First-principles data

1T-PtS2 [P-3m1] by r2SCAN+D3(BJ)-ATM+SOC -> conventional cell volume (Z = 1) 57.06 Å³
In5As4Sb [I-4m2] by PBEsol -> unit cell volume 588.5 Å³, number of formula units Z 2, volume per atom 29.42 Å³
PbCd4Se5 [I-4] by LDA -> volume of the unit cell 592.0 Å³, number of atoms in the cell 20, volume per atom 29.60 Å³
SrYCuS3 [P2_1/m] by r²SCAN -> cell volume V (12 atoms) 272.3 Å³
TaWMo2Ge4Si4 [Imm2] by PBE -> cell volume 354.8 Å³, number of formula units Z 2
PdAg [P-6m2] by TPSS -> unit cell volume 31.75 Å³, number of atoms in the cell 2
Cu2AuIn [P4/mmm] by r²SCAN -> volume of the conventional unit cell 61.30 Å³, number of atoms in the cell 4
Rb2NaTlAs2 [Ibam] by r2SCAN+rVV10 -> cell volume V 752.2 Å³, number of atoms in the cell 24
IrTe [P63/mmc] by r²SCAN -> unit cell volume (4 atoms) 81.08 Å³, volume per atom 20.27 Å³
CsCl-type SiCo [Pm-3m] by r²SCAN -> cell volume 21.09 Å³, number of atoms in the cell 2, volume per atom 10.54 Å³
AuAgCu2 [P4/mmm] by HISS -> unit cell volume 59.27 Å³, number of formula units Z 1
silicon diselenide (SiSe2) [Ibam] by HSE06+D3 -> unit cell volume 359.5 Å³, number of formula units Z 4, volume per atom 29.96 Å³
CoAgSn6 [R-3] by AM05 -> unit cell volume (hexagonal axes, Z = 3) 563.8 Å³
LuTaN2 [R3m] by r²SCAN -> cell volume V (hexagonal axes, Z = 3) 140.6 Å³, volume per atom 11.72 Å³
CuV8O20 [P2/m] by r²SCAN -> unit cell volume 358.4 Å³, number of atoms in the cell 29
monoclinic lutetium nickelate by HSE06 -> unit cell volume 205.6 Å³, number of atoms in the cell 20, volume per atom 10.28 Å³
RbSrBeBr5 [C2/c] by r2SCAN+rVV10 -> cell volume V (Z = 4) 1103 Å³
molybdenum(VI) oxide (MoO3) [P-42_1m] by SG4 -> volume of the conventional unit cell 224.8 Å³, number of atoms in the cell 16, volume per atom 14.05 Å³
FeRu7 [Fm-3m] by r²SCAN -> cell volume 430.1 Å³, number of atoms in the cell 32
Os2AlInO8 [P-1] by optPBE-vdW -> volume of the unit cell 134.4 Å³, number of formula units Z 1
ScMo3 [Immm] by r²SCAN -> cell volume V 133.0 Å³, number of atoms in the cell 8
pyrite-type silicon dioxide [Pa-3] by r²SCAN -> unit cell volume (Z = 4) 87.72 Å³, volume per atom 7.310 Å³
blue vitriol (CuSO4·5H2O) by vdW-DF2 -> volume of the unit cell (Z = 2) 384.7 Å³
Cu3AgAl3 [P1] by r2SCAN+SOC -> unit cell volume 95.95 Å³, number of atoms in the cell 7
In3Se [Imma] by r2SCAN+rVV10 -> conventional cell volume 422.9 Å³, number of atoms in the cell 16, volume per atom 26.43 Å³
Sc3Fe2Si3 [Cmcm] by r²SCAN -> cell volume V 512.3 Å³, number of atoms in the cell 32
NiAs-type PtSn [P63/mmc] by LDA -> unit-cell volume 77.99 Å³, number of atoms in the cell 4
RuAl6Si2 [P-62m] by r2SCAN+SOC -> unit-cell volume (Z = 1) 141.8 Å³, volume per atom 15.76 Å³
Ta3S4 [P63/m] by r²SCAN -> unit-cell volume 268.4 Å³, number of atoms in the cell 14
NiCu3 [Pm-3m] by r²SCAN -> unit cell volume 44.52 Å³, number of formula units Z 1
CoMnTe2 [P-4m2] by r2SCAN+rVV10 -> unit cell volume 101.5 Å³, number of formula units Z 1, volume per atom 25.38 Å³
Zr4TiCu [P4/mmm] by optB88-vdW -> cell volume (Z = 1) 120.5 Å³, volume per atom 20.09 Å³